First-principles data

With PBEsol, we obtain for tetragonal TaCoAl5 (P4/mmm) a unit-cell volume (Z = 1) of 105.7 Å³.

Calculations on monoclinic MnV4O12 (C2) with r2SCAN+U yield a unit-cell volume (Z = 2) of 460.7 Å³.

Calculations on HfSnGeSi3N8 (Pm) with PET-OMAD-S (machine-learned potential) yield a unit-cell volume (Z = 1) of 176.9 Å³ and a volume per atom of 12.64 Å³.

Calculations on monoclinic ZrI4 (P2/c) with optB88-vdW yield a unit-cell volume of 418.9 Å³ and a number of atoms in the cell of 10.

With PBEsol, we obtain for zinc-blende HgSe a unit-cell volume (Z = 4) of 230.6 Å³.

Calculations on monoclinic GeSbF5 (C2/c) with r2SCAN yield a unit-cell volume of 505.0 Å³, a number of atoms in the cell of 28 and a volume per atom of 18.04 Å³.

With LDA, we obtain for In3P2As (P3m1) a unit-cell volume (12 atoms) of 306.3 Å³.

Calculations on hexagonal K3Sb (P63/mmc) with PET-OMAD-S (machine-learned potential) yield a unit-cell volume of 333.3 Å³ and a number of atoms in the cell of 8.

With HSE06, we obtain for rhombohedral BiGaF6 (R-3) a unit-cell volume (hexagonal axes) of 396.5 Å³ and a number of formula units Z of 3.

With vdW-DF2, we obtain for NbPtSe4 (C2/m) a unit-cell volume (Z = 2) of 311.6 Å³ and a volume per atom of 25.97 Å³.

Calculations on tetragonal CuCd2InSe4 (I-42m) with HSE06 yield a unit-cell volume (Z = 2) of 430.4 Å³.

Calculations on tetragonal LaMn2C2 (I4/mmm) with r2SCAN yield a unit-cell volume (Z = 2) of 129.7 Å³.

With PBE, we obtain for rhombohedral LiBS2 (R3m) a unit-cell volume (hexagonal axes) of 184.8 Å³, a number of atoms in the cell of 12 and a volume per atom of 15.40 Å³.

With r2SCAN, we obtain for Ta3W (P4/mmm) a unit-cell volume of 69.56 Å³, a number of formula units Z of 1 and a volume per atom of 17.39 Å³.

With vdW-DF, we obtain for monoclinic NbVSe4 (Pm) a unit-cell volume of 147.8 Å³ and a number of formula units Z of 1.

Calculations on RbIrS2 (P-3m1) with LDA yield a unit-cell volume of 81.49 Å³, a number of formula units Z of 1 and a volume per atom of 20.37 Å³.